Computed values

At the r²SCAN level, Zn<sub>2</sub>CuPd<sub>5</sub> (Pbam) shows a volume of 14.1 Å³/atom.

At the r²SCAN level, Ag2Sb2MnSe6 (C2/m) shows a volume of 23.9 Å³/atom.